Q: What does BLYP give for HfTi2N in Cmmm?
A: The ΔHf is -1.10 eV atom⁻¹.